{"compound": "BaEr2Se4", "space_group": "Pnma", "system": "at 300 K", "method": "r2SCAN+rVV10", "lattice thermal conductivity (a) [W/(m K)]": 1.8, "lattice thermal conductivity (b) [W/(m K)]": 3.9, "lattice thermal conductivity (c) [W/(m K)]": 1.9}
{"compound": "AgScSnS₄", "space_group": "No. 74", "system": "at 600 K", "method": "r²SCAN", "lattice thermal conductivity [W/(m K)]": 1.2, "isotopically pure lattice thermal conductivity [W/(m K)]": 1.2, "lattice thermal conductivity in 100 nm grains [W/(m K)]": 0.92, "lattice thermal diffusivity [mm²/s]": 0.63, "isochoric heat capacity [MJ/(m³ K)]": 1.82, "heat capacity weighted anharmonic linewidth percent of frequency": 6.4}
{"compound": "Gd₂Ti₄O₁₁", "space_group": "No. 15", "system": "at 600 K", "method": "r²SCAN", "lattice thermal conductivity [W/(m K)]": 2.0, "isotopically pure lattice thermal conductivity [W/(m K)]": 2.0, "lattice thermal conductivity in 100 nm grains [W/(m K)]": 1.8, "lattice thermal diffusivity [mm²/s]": 0.62, "isochoric heat capacity [MJ/(m³ K)]": 3.21, "heat capacity weighted anharmonic linewidth percent of frequency": 6.6}
{"compound": "Cs₂LiNbS₄", "space_group": "No. 2", "system": "at 300 K", "method": "r2SCAN+rVV10", "lattice thermal conductivity (a) [W/(m K)]": 0.70, "lattice thermal conductivity (b) [W/(m K)]": 0.57, "lattice thermal conductivity (c) [W/(m K)]": 0.52}
{"compound": "alpha-iron sesquioxide", "system": "at 600 K", "method": "r2SCAN+U", "lattice thermal conductivity (a) [W/(m K)]": 6.5, "lattice thermal conductivity (b) [W/(m K)]": 6.5, "lattice thermal conductivity (c) [W/(m K)]": 6.9}
{"compound": "Cd2Si2As3P", "space_group": "C2", "system": "at 300 K", "method": "r²SCAN", "lattice thermal conductivity (a) [W/(m K)]": 7.7, "lattice thermal conductivity (b) [W/(m K)]": 8.5, "lattice thermal conductivity (c) [W/(m K)]": 9.0}
{"compound": "α-lithium hexahydroaluminate", "system": "at 300 K", "method": "r²SCAN", "lattice thermal conductivity (a) [W/(m K)]": 6.9, "lattice thermal conductivity (b) [W/(m K)]": 6.9, "lattice thermal conductivity (c) [W/(m K)]": 7.0}
{"compound": "LuAsO4", "space_group": "I41/amd", "system": "at 300 K", "method": "r²SCAN", "lattice thermal conductivity (a) [W/(m K)]": 9.7, "lattice thermal conductivity (b) [W/(m K)]": 9.7, "lattice thermal conductivity (c) [W/(m K)]": 12}
{"compound": "BaP₃", "space_group": "No. 14", "system": "at 600 K", "method": "r2SCAN+rVV10", "lattice thermal conductivity [W/(m K)]": 0.96, "isotopically pure lattice thermal conductivity [W/(m K)]": 0.96, "lattice thermal conductivity in 100 nm grains [W/(m K)]": 0.81, "lattice thermal diffusivity [mm²/s]": 0.60, "isochoric heat capacity [MJ/(m³ K)]": 1.61, "heat capacity weighted anharmonic linewidth percent of frequency": 4.4}
{"compound": "IrAsS₄", "space_group": "No. 12", "system": "at 600 K", "method": "r2SCAN+rVV10", "lattice thermal conductivity [W/(m K)]": 11, "isotopically pure lattice thermal conductivity [W/(m K)]": 11, "lattice thermal conductivity in 100 nm grains [W/(m K)]": 7.4, "lattice thermal diffusivity [mm²/s]": 5.3, "isochoric heat capacity [MJ/(m³ K)]": 2.08, "heat capacity weighted anharmonic linewidth percent of frequency": 1.5}
{"compound": "double perovskite NaNd₂IrO₆", "system": "at 300 K", "method": "r²SCAN", "lattice thermal conductivity (a) [W/(m K)]": 2.8, "lattice thermal conductivity (b) [W/(m K)]": 3.3, "lattice thermal conductivity (c) [W/(m K)]": 2.9}
{"compound": "PdSiSe₃", "space_group": "No. 12", "system": "at 600 K", "method": "r2SCAN+rVV10", "lattice thermal conductivity [W/(m K)]": 4.0, "isotopically pure lattice thermal conductivity [W/(m K)]": 4.1, "lattice thermal conductivity in 100 nm grains [W/(m K)]": 3.1, "lattice thermal diffusivity [mm²/s]": 2.3, "isochoric heat capacity [MJ/(m³ K)]": 1.69, "heat capacity weighted anharmonic linewidth percent of frequency": 1.9}
{"compound": "SrAl2Si2O8", "space_group": "C2/c", "system": "at 300 K", "method": "r²SCAN", "lattice thermal conductivity (a) [W/(m K)]": 1.8, "lattice thermal conductivity (b) [W/(m K)]": 1.4, "lattice thermal conductivity (c) [W/(m K)]": 1.6}
{"compound": "MgSnTeO6", "space_group": "P-31c", "system": "at 300 K", "method": "r²SCAN", "lattice thermal conductivity [W/(m K)]": 22, "isotopically pure lattice thermal conductivity [W/(m K)]": 22, "lattice thermal conductivity in 100 nm grains [W/(m K)]": 11, "lattice thermal diffusivity [mm²/s]": 8.0, "isochoric heat capacity [MJ/(m³ K)]": 2.69, "heat capacity weighted anharmonic linewidth percent of frequency": 0.73}
{"compound": "Sc₆IrO₁₂", "space_group": "No. 148", "system": "at 300 K", "method": "r²SCAN", "lattice thermal conductivity [W/(m K)]": 6.5, "isotopically pure lattice thermal conductivity [W/(m K)]": 6.5, "lattice thermal conductivity in 100 nm grains [W/(m K)]": 4.4, "lattice thermal diffusivity [mm²/s]": 2.4, "isochoric heat capacity [MJ/(m³ K)]": 2.77, "heat capacity weighted anharmonic linewidth percent of frequency": 2.2}
{"compound": "NaCe3GeS7", "space_group": "P63", "system": "at 300 K", "method": "r²SCAN", "lattice thermal conductivity (a) [W/(m K)]": 1.7, "lattice thermal conductivity (b) [W/(m K)]": 1.7, "lattice thermal conductivity (c) [W/(m K)]": 2.4}